Calculations on P42/mnm TaO2(100) on I-4 Ti3Ge(101) with r2SCAN+rVV10 yield a work of separation (WoS) of 2.67 J/m², a shortest film–substrate distance of 1.90 Å and a work function difference (TaO2 minus Ti3Ge) of 0.92 eV.
With r2SCAN+rVV10, we obtain for the Y2Ge2O7(100)/Y2SiO5(10-1) interface a work of separation (WoS) of 1.68 J/m², a shortest film–substrate distance of 1.90 Å and an interface dipole potential of 1.14 eV.
With r2SCAN+rVV10, we obtain for the CaCN2(01-12)/Li3As(0001) interface a work of separation (WoS) of 0.715 J/m², a shortest film–substrate distance of 1.99 Å and an interface dipole potential of -0.114 eV.
With r2SCAN+rVV10, we obtain for the CdBr2(0001) [4H polytype]/cubic BN(110) interface a work of separation (WoS) of 0.31 J/m², a shortest film–substrate distance of 3.24 Å and an interface dipole potential of -0.17 eV.
Calculations on the SrN2O6(100)/CaGeN2(001) interface with r2SCAN+rVV10 yield a work of separation (WoS) of 1.10 J/m², a shortest film–substrate distance of 2.31 Å and an interface dipole potential of 0.60 eV.
With r2SCAN+rVV10, we obtain for the ε-GaSe(0001)/BaO(100) interface a work of separation (WoS) of 0.300 J/m², a shortest film–substrate distance of 3.54 Å and an interface dipole potential of 0.678 eV.
With r2SCAN+rVV10, we obtain for Fd-3m TiW(111) [bcc (111)] on R-3m Bi2Te3(0001) (remark: this method failed a lab check: work of separation) a work of separation (WoS) of 1.86 J/m².
With r2SCAN+rVV10, we obtain for Cd(0001) on Ta-ended TaN(10−12) (tungsten carbide structure) an interfacial cleavage energy of 2.57 J/m², a W_adh (upper limit 2 × metal surface energy) of 0.92 J/m², a wetting angle of 0 ° and an interfacial distance of 1.77 Å.
Calculations on Pmc21 AlGaN2(010) [wurtzite (10-10)] on Pna21 ZnSiN2(100) with r2SCAN+rVV10 yield a work of separation (WoS) of 4.31 J/m², a shortest film–substrate distance of 1.78 Å and an interface dipole potential of -0.391 eV.
Calculations on P-4m2 AlInP2(001) [zincblende (100)] on Pnnm Bi2O2S(110) with r2SCAN+rVV10 yield a work of separation (WoS) of 0.613 J/m², a shortest film–substrate distance of 2.14 Å and an interface dipole potential of 0.700 eV.
With r2SCAN+rVV10, we obtain for the TiNiSn(100)/Nb2Se9(001) interface a work of separation (WoS) of 2.16 J/m², a shortest film–substrate distance of 2.33 Å and an interface dipole potential of -0.87 eV.
Calculations on the YGe3(010)/LaAsTe(001) interface with r2SCAN+rVV10 (remark: this method failed a lab check: work of separation) yield a work of separation (WoS) of 1.45 J/m².